DFT results

* Al₆NiCo₅ (space group No. 65): DFT (r2SCAN) local magnetic moment on Ni 0.15 μ_B
* NiTaO4 (space group P2/c), at 300 K: r2SCAN+U 50% thermal conductivity accumulation frequency at 100 nm grain size 87 cm-1, 90% thermal conductivity accumulation frequency at 100 nm grain size 305 cm-1
* OsPb₂O₆ (space group No. 14), Os-189 Moessbauer spectrometry: DFT (r2SCAN) isomer shift δ at the Os site referred to the iridium-189 source -2.14 mm/s
* RuAgO₃ (space group No. 148), (011̄2) slab, outermost layer O, subsurface O: DFT (r2SCAN) position of filled surface states above the valence band edge 0.18 eV, direction-averaged surface stress (tensile positive) 1.0 N/m
* AgCuInGaTe4 (space group I-4), electrons: HSE06 + spin-orbit coupling maximum PF/τ at room temperature with a Seebeck coefficient of at least 100 μV/K in magnitude 1.1 ×10¹⁰ W/(m K² s), maximum PF/τ at 600 K with a Seebeck coefficient of at least 100 μV/K in magnitude 4.4 ×10¹⁰ W/(m K² s)
* Sr2ZnO3 (space group Pnma): hybrid DFT (HSE06) calculated lowest direct bandgap 4.302 eV
* HgP₂ (space group No. 33): r2SCAN shifted to the HSE06 gap refractive index along the a axis at 589 nm 4.26, b-axis refractive index at 589 nm 4.15, refractive index n in the crystallographic c direction at λ = 589 nm 4.04
* CuPt (space group No. 141), neutral Pt vacancy (V_Pt), supercell of 32 atoms, under platinum-rich conditions: r2SCAN+D3(BJ)-ATM E_form 1.17 eV
* Y₂NS (space group No. 166): DFT (r2SCAN) ΔEf -2.10 eV per atom
* Yb₂CuB₂O₆ (space group No. 12): DFT (r2SCAN) magnetic moment 0.09 μB/atom
* MoTi₂Mg (space group No. 123): RPA@r2SCAN ΔEf 0.02 eV per atom
* La3RhPd2Sn3 (space group P-62m): DFT (r2SCAN) volume 23.7 Å³/atom
* CuKF₅ (space group No. 71): r2SCAN shifted to the HSE06 gap refractive index along the a axis at 589 nm 3.90, b-axis refractive index at 589 nm 1.95, refractive index n in the crystallographic c direction at λ = 589 nm 1.95
* GaRhLa₃ (space group No. 12): DFT (r2SCAN) hyperbolic spectral bandwidth Δ(ħω) 0.00 eV, mean ε2 over 800–2500 nm (interband only, no Drude term) 40
* NaCu2AcF8 (space group I422): DFT (r2SCAN) me* in the ab plane 45 mₑ
* ordered GeSe₀.₅S₀.₅ (space group No. 26): HSE06 + spin-orbit coupling conductivity-to-relaxation-time ratio (undoped, a direction, 900 K) 0.00098 ×10¹⁸ per Ω m s, intrinsic b-axis conductivity normalised by the relaxation time τ at 900 K 0.0010 ×10¹⁸ per Ω m s, intrinsic electrical conductivity in the c direction divided by the relaxation time at 900 K 0.0018 ×10¹⁸ per Ω m s